DFT results

| crystal | symmetry | theory | remark | result |
|---|---|---|---|---|
| cubic Mo4GaS8 | - | r2SCAN meta-GGA | has imaginary modes; may be too low, without LO-TO splitting | phonon cut-off frequency ν_max 481 cm-1 |
| GaBa3S4Cl | Pnma, #62 | r²SCAN+rVV10 | - | phonon cut-off frequency ν_max 414 cm-1; highest zone-centre LO frequency 414 cm-1; phonon band center 158 cm-1; Debye temperature θD from the average phonon frequency 303 K; largest phonon DOS gap 120 cm-1; zero-point energy correction 29.4 meV/atom |
| AlMoO3 | P21/m | r²SCAN+U | - | phonon cut-off frequency ν_max 905 cm-1; highest zone-centre LO frequency 904 cm-1; phonon band center 426 cm-1; Debye temperature θD from the average phonon frequency 817 K; largest phonon DOS gap 38 cm-1; zero-point energy correction 79.2 meV/atom |
| Ga2BaAs2 | P2_1/c, #14 | r²SCAN+rVV10 | - | phonon cut-off frequency ν_max 257 cm-1; phonon band center 141 cm-1; Debye temperature θD from the average phonon frequency 270 K; largest phonon DOS gap 12 cm-1; zero-point energy correction 26.2 meV/atom; specific heat cv at 298 K 0.279 J/(g K) |
| CH4CsN3 | Pnma, #62 | r²SCAN+rVV10 | - | phonon cut-off frequency ν_max 3444 cm-1; phonon band center 1069 cm-1; Debye temperature θD from the average phonon frequency 2050 K; largest phonon DOS gap 1485 cm-1; zero-point energy correction 198.8 meV/atom; specific heat cv at 298 K 0.531 J/(g K) |
| Hf3Ca2S8 | C2/m, #12 | r2SCAN meta-GGA | - | phonon cut-off frequency ν_max 372 cm-1; highest zone-centre LO frequency 368 cm-1; phonon band center 201 cm-1; Debye temperature θD from the average phonon frequency 386 K; largest phonon DOS gap 0 cm-1; zero-point energy correction 37.4 meV/atom |
| MoVCrO7 | P-1, #2 | r²SCAN+U | - | phonon cut-off frequency ν_max 1030 cm-1; highest zone-centre LO frequency 1025 cm-1; phonon band center 415 cm-1; Debye temperature θD from the average phonon frequency 796 K; largest phonon DOS gap 151 cm-1; zero-point energy correction 77.2 meV/atom |
| MgK2F4 | I4/mmm, #139 | r2SCAN meta-GGA | - | phonon cut-off frequency ν_max 552 cm-1; highest zone-centre LO frequency 552 cm-1; phonon band center 238 cm-1; Debye temperature θD from the average phonon frequency 457 K; largest phonon DOS gap 0 cm-1; zero-point energy correction 44.3 meV/atom |